DFT results

| Formula | Space group | Theory | Result |
|---|---|---|---|
| triclinic CaMn(HAsO₄)₂·2H₂O | P-1 | DFT-HSE06 | calculated bandgap in the monolayer limit 4.27 eV |
| triclinic Mg₃[BPO₄(OH)₃]₂·6H₂O | P-1 | r2SCAN+rVV10 | calculated bandgap in the monolayer limit 5.30 eV; calculated lowest single-layer direct bandgap 5.40 eV |